LaBr2F (space group P63/mmc)
functional: r2SCAN+rVV10
energy above hull: 3 meV/atom
cohesive energy: 5.08 eV/atom
density: 4.94 g/cm³

BaSrAl4Ge4 (space group Cmmm), +4.5% shear deformation between [100] and [001]
functional: GGA-PBEsol
density of states within about 0.2 eV of the Fermi level: 0.213 states/eV per atom
shear stress: 1.108 GPa